Calculated properties

r2SCAN meta-GGA predicts that BaMnPF (P4/nmm) has a heat of formation of -2.24 eV per atom.
rVV10 predicts that SnAl2MgO6 (P-3m1) has a heat of formation of -2.58 eV per atom.
WC gives MnGe4SSe4 (R3m) (remark: not the ground state; doubtful: it includes the strain energy of another functional's geometry) a heat of formation of -0.32 eV per atom.
r2SCAN meta-GGA gives Rh2Nb2B3 (P63/mmc) a heat of formation of -0.60 eV per atom.
GGA-PBEsol gives ordered Sr2Ge0.5Sn0.5 (R-3m) a heat of formation of -0.56 eV per atom.
SCAN predicts that ordered In0.625Ga0.375Se (Pm) (remark: doubtful: it includes the strain energy of another functional's geometry) has a heat of formation of -0.55 eV per atom.
r2SCAN+U gives MnCa2SbO6 (P21/m) a heat of formation of -2.53 eV per atom.
GGA-PBEsol predicts that NiIr3La2 (R-3m) has a heat of formation of -0.64 eV per atom.
r2SCAN meta-GGA predicts that GaCd2CuTe4 (I-4) has a heat of formation of -0.44 eV per atom.
r2SCAN meta-GGA predicts that CsNaMoO4·2H2O (P212121) has a heat of formation of -1.71 eV per atom.
r2SCAN meta-GGA gives CuSrP (P63/mmc) a heat of formation of -0.96 eV per atom.
r2SCAN meta-GGA predicts that SnCoMn2Ti2 (P-3m1) has a heat of formation of -0.15 eV per atom.
AM05 gives ordered Cr2Al0.5Ga0.5 (P4/mmm) (periodic 1/1 multilayer) a heat of formation of -0.10 eV per atom.
r2SCAN meta-GGA predicts that Mg23La6Si (Fm-3m) has a heat of formation of -0.18 eV per atom.
r2SCAN meta-GGA predicts that RuPdAcO6 (P-31c) has a heat of formation of -1.69 eV per atom.
When CdSiP2 (I-42d) is measured, the formation enthalpy is -108.8 kJ/mol. HSE06+D3 gives CdSiP2 (cadmium silicon phosphide) (I-42d) a heat of formation of -0.25 eV per atom.
r2SCAN+rVV10 predicts that CdBr2Cl3 (P1) (ISPIN = 1) has a heat of formation of -0.71 eV per atom.
r2SCAN+rVV10 gives Pd5As3 (Pnma) a heat of formation of -0.32 eV per atom.
r2SCAN meta-GGA predicts that ZnAlF5·2H2O (Imma) has a heat of formation of -2.28 eV per atom.
r2SCAN+rVV10 gives ordered InSe0.25S0.75 (Pmn21) a heat of formation of -0.55 eV per atom.
r2SCAN+rVV10 predicts that P28S5 (Pc) has a heat of formation of -0.01 eV per atom.
GGA-PBEsol gives Bi2PtNiO8 (P2/m) a heat of formation of -0.81 eV per atom.
rev-vdW-DF2 gives Zr2HfS5Te (P1) (P1-ordered, unlike-pair fraction 56%) a heat of formation of -1.56 eV per atom.
r2SCAN meta-GGA predicts that Ti4CN (P21/c) has a heat of formation of -1.11 eV per atom.
r2SCAN+rVV10 gives SrBa2As2 (P21/c) a heat of formation of -1.32 eV per atom.
r2SCAN+rVV10 gives CoFe2YC (P4/mmm) a heat of formation of 0.10 eV per atom.
r2SCAN meta-GGA predicts that PdRhLaGe2 (P4/nmm) has a heat of formation of -0.93 eV per atom.
r2SCAN meta-GGA predicts that GaCo2La5 (I4/mcm) has a heat of formation of -0.15 eV per atom.
AM05 predicts that Pd2Nb2GeSi (Pmc21) (remark: doubtful: it includes the strain energy of another functional's geometry) has a heat of formation of -0.68 eV per atom.
HSE06 hybrid DFT gives AgCu (I41/amd) a heat of formation of 0.08 eV per atom.
r2SCAN meta-GGA predicts that Ca6PdGe2 (P-62m) has a heat of formation of -0.56 eV per atom.
SevenNet-l3i5 (machine-learned potential) predicts that SnGeSeTe (Pm) has a heat of formation of -0.26 eV per atom.